DFT results

r2SCAN+rVV10 run on a-In2O3-Ga2O3-ZnO-ZrO2 (31.7 mol% ZnO, 22.2 mol% Ga2O3 and 9.5 mol% ZrO2, balance In2O3) (remark: a learned potential made the glass) finished: harmonic heat capacity at 500 K = 0.482 J g⁻¹ K⁻¹, harmonic heat capacity at 600 K = 0.496 J g⁻¹ K⁻¹
r2SCAN+rVV10 run on amorphous Sn57In20Ga14Al9 oxide (remark: a learned potential made the glass) finished: harmonic heat capacity at 500 K = 0.470 J g⁻¹ K⁻¹, harmonic heat capacity at 600 K = 0.486 J g⁻¹ K⁻¹
r2SCAN+rVV10 run on amorphous Si68Mg22B10 oxynitride with 25% N (remark: a learned potential made the glass) finished: harmonic heat capacity at 100 K = 0.250 J g⁻¹ K⁻¹, harmonic heat capacity at 150 K = 0.413 J g⁻¹ K⁻¹, harmonic heat capacity at 200 K = 0.552 J g⁻¹ K⁻¹, harmonic heat capacity at 250 K = 0.669 J g⁻¹ K⁻¹, harmonic heat capacity at 300 K = 0.766 J g⁻¹ K⁻¹, harmonic heat capacity at 400 K = 0.912 J g⁻¹ K⁻¹
r2SCAN+rVV10 run on a-Ge41Se59 (remark: a learned potential made the glass) finished: harmonic heat capacity at 500 K = 0.320 J g⁻¹ K⁻¹, harmonic heat capacity at 600 K = 0.322 J g⁻¹ K⁻¹
r2SCAN+rVV10 run on amorphous Ta60Ti40 oxide (remark: a learned potential made the glass) finished: harmonic heat capacity at 100 K = 0.147 J g⁻¹ K⁻¹, harmonic heat capacity at 150 K = 0.224 J g⁻¹ K⁻¹, harmonic heat capacity at 200 K = 0.285 J g⁻¹ K⁻¹, harmonic heat capacity at 250 K = 0.331 J g⁻¹ K⁻¹, harmonic heat capacity at 300 K = 0.366 J g⁻¹ K⁻¹, harmonic heat capacity at 400 K = 0.411 J g⁻¹ K⁻¹
r2SCAN+rVV10 run on a-SnO2-Al2O3-In2O3 (25 mol% Al2O3 and 3.2 mol% In2O3, balance SnO2) (remark: a learned potential made the glass) finished: harmonic heat capacity at 100 K = 0.163 J g⁻¹ K⁻¹, harmonic heat capacity at 150 K = 0.258 J g⁻¹ K⁻¹, harmonic heat capacity at 200 K = 0.337 J g⁻¹ K⁻¹, harmonic heat capacity at 250 K = 0.399 J g⁻¹ K⁻¹, harmonic heat capacity at 300 K = 0.446 J g⁻¹ K⁻¹, harmonic heat capacity at 400 K = 0.507 J g⁻¹ K⁻¹
r2SCAN+rVV10 run on a-La2O3-ZrO2-MgO-HfO2 (25 mol% MgO, 21.4 mol% HfO2 and 19 mol% La2O3, balance ZrO2) (remark: a learned potential made the glass) finished: harmonic heat capacity at 100 K = 0.164 J g⁻¹ K⁻¹, harmonic heat capacity at 150 K = 0.247 J g⁻¹ K⁻¹, harmonic heat capacity at 200 K = 0.309 J g⁻¹ K⁻¹, harmonic heat capacity at 250 K = 0.354 J g⁻¹ K⁻¹, harmonic heat capacity at 300 K = 0.385 J g⁻¹ K⁻¹, harmonic heat capacity at 400 K = 0.424 J g⁻¹ K⁻¹
r2SCAN+rVV10 run on a-SiO2-TiO2-SrO (25 mol% TiO2 and 9 mol% SrO, balance SiO2) (remark: a learned potential made the glass) finished: harmonic heat capacity at 100 K = 0.259 J g⁻¹ K⁻¹, harmonic heat capacity at 150 K = 0.395 J g⁻¹ K⁻¹, harmonic heat capacity at 200 K = 0.506 J g⁻¹ K⁻¹, harmonic heat capacity at 250 K = 0.598 J g⁻¹ K⁻¹, harmonic heat capacity at 300 K = 0.673 J g⁻¹ K⁻¹, harmonic heat capacity at 400 K = 0.784 J g⁻¹ K⁻¹
r2SCAN+rVV10 run on amorphous Ta56Ti37Sc7 oxide (remark: a learned potential made the glass) finished: harmonic heat capacity at 500 K = 0.448 J g⁻¹ K⁻¹, harmonic heat capacity at 600 K = 0.465 J g⁻¹ K⁻¹
r2SCAN+rVV10 run on a-Ge35Se21Te44 (remark: a learned potential made the glass) finished: harmonic heat capacity at 100 K = 0.191 J g⁻¹ K⁻¹, harmonic heat capacity at 150 K = 0.220 J g⁻¹ K⁻¹, harmonic heat capacity at 200 K = 0.233 J g⁻¹ K⁻¹, harmonic heat capacity at 250 K = 0.240 J g⁻¹ K⁻¹, harmonic heat capacity at 300 K = 0.244 J g⁻¹ K⁻¹, harmonic heat capacity at 400 K = 0.248 J g⁻¹ K⁻¹
r²SCAN run on B16Fe38Ni46 metallic glass (remark: a learned potential made the glass; some cells are partly ordered) finished: harmonic heat capacity at 100 K = 0.238 J g⁻¹ K⁻¹, harmonic heat capacity at 150 K = 0.330 J g⁻¹ K⁻¹, harmonic heat capacity at 200 K = 0.384 J g⁻¹ K⁻¹, harmonic heat capacity at 250 K = 0.416 J g⁻¹ K⁻¹, harmonic heat capacity at 300 K = 0.438 J g⁻¹ K⁻¹, harmonic heat capacity at 400 K = 0.462 J g⁻¹ K⁻¹
r²SCAN run on Co65Cr23Hf12 metallic glass (remark: a learned potential made the glass) finished: harmonic heat capacity at 100 K = 0.204 J g⁻¹ K⁻¹, harmonic heat capacity at 150 K = 0.266 J g⁻¹ K⁻¹, harmonic heat capacity at 200 K = 0.297 J g⁻¹ K⁻¹, harmonic heat capacity at 250 K = 0.313 J g⁻¹ K⁻¹, harmonic heat capacity at 300 K = 0.323 J g⁻¹ K⁻¹, harmonic heat capacity at 400 K = 0.333 J g⁻¹ K⁻¹
r²SCAN run on amorphous Ta70C30 (remark: a learned potential made the glass) finished: harmonic heat capacity at 100 K = 0.100 J g⁻¹ K⁻¹, harmonic heat capacity at 150 K = 0.124 J g⁻¹ K⁻¹, harmonic heat capacity at 200 K = 0.140 J g⁻¹ K⁻¹, harmonic heat capacity at 250 K = 0.151 J g⁻¹ K⁻¹, harmonic heat capacity at 300 K = 0.160 J g⁻¹ K⁻¹, harmonic heat capacity at 400 K = 0.171 J g⁻¹ K⁻¹
r2SCAN+rVV10 run on a-Ge29Sb19Se29Te23 (remark: a learned potential made the glass) finished: harmonic heat capacity at 500 K = 0.255 J g⁻¹ K⁻¹, harmonic heat capacity at 600 K = 0.256 J g⁻¹ K⁻¹
r2SCAN+rVV10 run on amorphous Hf62Zr33La5 oxide (remark: a learned potential made the glass) finished: harmonic heat capacity at 500 K = 0.371 J g⁻¹ K⁻¹, harmonic heat capacity at 600 K = 0.383 J g⁻¹ K⁻¹
r2SCAN+rVV10 run on amorphous Ga29As21Ge11Se39 (remark: a learned potential made the glass) finished: harmonic heat capacity at 500 K = 0.327 J g⁻¹ K⁻¹, harmonic heat capacity at 600 K = 0.329 J g⁻¹ K⁻¹